Simulation summary

LAK predicts that NaCl-type MgSe has a unit cell volume of 166.0 Å³ and a number of formula units Z of 4.
r²SCAN+rVV10 predicts that orthorhombic Cs<sub>3</sub>Ge<sub>2</sub>Br<sub>3</sub>Cl<sub>4</sub> (space group Imm2) has a unit cell volume of 819.6 Å³, a number of formula units Z of 2 and a volume per atom of 34.15 Å³.
PBE predicts that hexagonal Nb<sub>3</sub>Ti<sub>2</sub>N<sub>5</sub> (space group P-6m2) has a unit cell volume (Z = 1) of 105.2 Å³.
PBEsol gives tetragonal PtLiBa (space group P4/nmm) (remark: doubtful) a unit cell volume (Z = 2) of 140.7 Å³.
r2SCAN gives monoclinic Y<sub>3</sub>LuO<sub>6</sub> (space group C2) a unit cell volume of 1173 Å³, a number of formula units Z of 8 and a volume per atom of 14.66 Å³.
r2SCAN gives orthorhombic Zn<sub>2</sub>Au<sub>5</sub>Ag (space group Immm) a unit cell volume (16 atoms) of 270.4 Å³.
MACE-MPA-0 (machine-learned potential) predicts that LaSnAlTiO6 (space group F-43m) has a unit cell volume (40 atoms) of 467.2 Å³ and a volume per atom of 11.68 Å³.
PET-OMat-S (machine-learned potential) gives monoclinic NiTi<sub>3</sub>Si<sub>4</sub> (space group Pm) a unit cell volume (Z = 1) of 113.8 Å³ and a volume per atom of 14.22 Å³.